DFT results

| formula | space group | functional | density of states within about 0.4 eV of the Fermi energy [states/eV per atom] |
|---|---|---|---|
| BaSrAu3 | Amm2 | LDA | 0.428 |
| CdSiAs2 | Cm | MS-B86bl | 0.261 |